Calculated properties

DFT (r2SCAN) run on ZnAuLaAs₂ [P3m1, #156] finished: energy above hull = 42 meV/atom, cohesive energy = 3.73 eV/atom, states at Fermi level = 0.03 per eV per atom, unenhanced Sommerfeld coefficient = 0.35 mJ/(mol K²), density = 8.03 g/cm³, formation energy with spin-orbit coupling = -0.816 eV/atom
r²SCAN+rVV10 run on HfAg₃Cl₈ [C222, #21] finished: energy above hull = 30 meV/atom, cohesive energy = 3.48 eV/atom, states at Fermi level = 0.37 per eV per atom, unenhanced Sommerfeld coefficient = 10.3 mJ/(mol K²), density = 4.39 g/cm³, formation energy with spin-orbit coupling = -1.257 eV/atom
DFT (r2SCAN) run on NiHfGe [Pnma, #62] finished: energy above hull = 37 meV/atom, cohesive energy = 5.73 eV/atom, states at Fermi level = 0.12 per eV per atom, unenhanced Sommerfeld coefficient = 0.87 mJ/(mol K²), density = 11.33 g/cm³, formation energy with spin-orbit coupling = -0.765 eV/atom
r²SCAN+rVV10 run on Fr2UTe3 [C2/m] finished: energy above hull = 3 meV/atom, states at Fermi level = 0.21 per eV per atom, unenhanced Sommerfeld coefficient = 3.00 mJ/(mol K²), density = 6.55 g/cm³, formation energy with spin-orbit coupling = -1.159 eV/atom
r²SCAN+rVV10 run on RhBa₆S₂I₃ [C2/m, #12] finished: energy above hull = 12 meV/atom, cohesive energy = 4.16 eV/atom, states at Fermi level = 0.43 per eV per atom, unenhanced Sommerfeld coefficient = 12.1 mJ/(mol K²), density = 4.99 g/cm³, formation energy with spin-orbit coupling = -1.677 eV/atom
DFT (r2SCAN) run on RhNi₄Ca₂As₃ [P4̄m2, #115] finished: energy above hull = 88 meV/atom, cohesive energy = 4.29 eV/atom, states at Fermi level = 0.74 per eV per atom, unenhanced Sommerfeld coefficient = 17.5 mJ/(mol K²), density = 6.70 g/cm³
DFT (r2SCAN) run on Ga₂Au₂MgSc [P3̄m1, #164] finished: energy above hull = 2 meV/atom, cohesive energy = 3.67 eV/atom, states at Fermi level = 0.36 per eV per atom, unenhanced Sommerfeld coefficient = 5.10 mJ/(mol K²), density = 9.30 g/cm³, formation energy with spin-orbit coupling = -0.648 eV/atom
r²SCAN+rVV10 run on Mn₂Ca₂Si₂C [I4/mmm, #139] finished: energy above hull = 121 meV/atom, cohesive energy = 4.44 eV/atom, states at Fermi level = 0.33 per eV per atom, unenhanced Sommerfeld coefficient = 5.46 mJ/(mol K²), density = 3.53 g/cm³
DFT (r2SCAN) run on Sn₂Pd₃S₂ [I2₁3, #199] finished: energy above hull = 86 meV/atom, cohesive energy = 3.97 eV/atom, states at Fermi level = 0.35 per eV per atom, unenhanced Sommerfeld coefficient = 5.74 mJ/(mol K²), density = 7.41 g/cm³, formation energy with spin-orbit coupling = -0.433 eV/atom
DFT (r2SCAN) run on Zr2Ni2Zn3 [C2/m] finished: energy above hull = 60 meV/atom, cohesive energy = 3.94 eV/atom, states at Fermi level = 0.50 per eV per atom, unenhanced Sommerfeld coefficient = 8.26 mJ/(mol K²), density = 7.67 g/cm³
DFT (r2SCAN) run on kagome SnFe finished: energy above hull = 69 meV/atom, cohesive energy = 3.89 eV/atom, states at Fermi level = 0.45 per eV per atom, unenhanced Sommerfeld coefficient = 2.10 mJ/(mol K²), density = 7.89 g/cm³, formation energy with spin-orbit coupling = 0.070 eV/atom
DFT (r2SCAN) run on SnTiRu₂ [P4/mmm, #123] finished: energy above hull = 88 meV/atom, cohesive energy = 5.69 eV/atom, states at Fermi level = 0.02 per eV per atom, unenhanced Sommerfeld coefficient = 0.20 mJ/(mol K²), density = 9.99 g/cm³, formation energy with spin-orbit coupling = -0.556 eV/atom